Simulation summary

| formula | symmetry | method | cohesive energy by diffusion Monte Carlo [eV per atom] |
|---|---|---|---|
| rubidium iodate | R3m | diffusion Monte Carlo on cohesion (with LDA's fixed nodes) | 3.03 |
| KSeO₃ | P2₁/m | diffusion Monte Carlo on cohesion (with LDA's fixed nodes) | 3.61 |